Computed values

Compound  Space group  Functional  Result
Sr2BrI3  P3m1, No. 156  BLYP+D3  unit cell volume 261.2 Å³; number of formula units Z 1; volume per atom 43.54 Å³
Ta4WRu  P4/mmm, No. 123  MACE-MPA-0 (machine-learned potential)  unit cell volume (Z = 1) 102.3 Å³
Cs3H2F  I4/mmm, No. 139  r2SCAN  unit-cell volume (Z = 2) 360.8 Å³
CsMnO2  C2/c, No. 15  r2SCAN+U  cell volume 377.3 Å³; number of atoms in the cell 16